Simulation summary

Sc2PtAg (space group P4/mmm) / r2SCAN meta-GGA / unit-cell volume (4 atoms) 74.91 Å³
tetragonal CuFe2Pd9 (space group #123) / r2SCAN meta-GGA / unit-cell volume (12 atoms) 171.7 Å³
GeF4 (space group I-43m) / r2SCAN+rVV10 / unit-cell volume 146.0 Å³ / number of formula units Z 2
monoclinic MgTe4Zn3 (space group #6) / GGA-PBEsol / unit-cell volume 234.4 Å³ / number of formula units Z 1 / volume per atom 29.31 Å³